First-principles data

Q: What does r²SCAN give for RbTa(BO3)2 (R-3c)?
A: The calculated density is 4.84 g/cm3, the ΔE vs. competing phases is 11 meV/atom and the E_coh is 6.58 eV atom⁻¹.